Calculated properties

Within r2SCAN, Ba4RhGa3 (No. 25) is found to have an electric field gradient V_zz at Rh of 5.67 ×10²¹ V/m² and a quadrupole asymmetry parameter for rhodium of 0.12.

Ba3CoSn2O9 (No. 164) was studied in r2SCAN+U, where its electric field gradient V_zz at Co equals 0.22 ×10²¹ V/m², its quadrupole asymmetry parameter for cobalt equals 0.66, its absolute value of eQV_zz/h at the cobalt nucleus equals 2.28 MHz, its highest zero-field quadrupole resonance frequency of the Co nuclei equals 0.466 MHz, its electric field gradient V_zz at Sn equals -0.50 ×10²¹ V/m² and its quadrupole asymmetry parameter for tin equals 0.78.